Nb2MnVPt4 in Cmmm by HSE06 (remark: another spin order may be lower) -> net moment 4.51 μB/formula unit